Simulation summary

crystal	symmetry	system	method	result	observed
Zr3S3Se2Te	Cm	-4.5% biaxial strain parallel to (001)	HSE06+D3(BJ)	calculated Eg 0.0 eV	-
Rb2NaNpSe4	P2/m	-	r²SCAN+rVV10	Bader volume averaged over Rb sites 28.8 Å^3; Bader volume averaged over Na sites 9.6 Å^3; Bader volume averaged over Np sites 20.1 Å^3; Bader volume averaged over Se sites 39.5 Å^3	-
LiCaAl3N4(1 0 0) surface	I4_1/a	-	r2SCAN	specific surface energy 1.8 J m⁻²	-
C13H22N2O	P-1	-	r²SCAN+rVV10	oxygen electric field gradient (Vzz) -12.8 ×10²¹ V/m²; (Vxx − Vyy)/Vzz at the O site 0.55; absolute value of eQV_zz/h at the oxygen nucleus 7.91 MHz; highest pure quadrupole resonance frequency of oxygen 2.25 MHz	-
iota-phase Ce7O12	-	-	r²SCAN+U	orbital-resolved DOS at EF for Ce 5d (eV⁻¹ per Ce atom) 0.034; orbital-resolved DOS at EF for Ce 4f (eV⁻¹ per Ce atom) 3.61; orbital-resolved DOS at EF for O 2p (eV⁻¹ per O atom) 0.027	-
Ba3MgAg2	P4/mmm	-	PBEsol	bulk modulus K 24 GPa	-
Cs2La2PaSe6	C2/m	-	r²SCAN+rVV10	absolute value of eQV_zz/h at the lanthanum nucleus 28.2 MHz; highest pure quadrupole resonance frequency of lanthanum 6.03 MHz	-
β-Ga2Se3	Cc	start: r²SCAN	G0W0@r²SCAN	lowest direct r2SCAN+G0W0 bandgap 2.49 eV; ΔEg (direct minus fundamental, G0W0 from r²SCAN) 0.00 eV	band gap 1.98 eV (β, 300 K, electrical)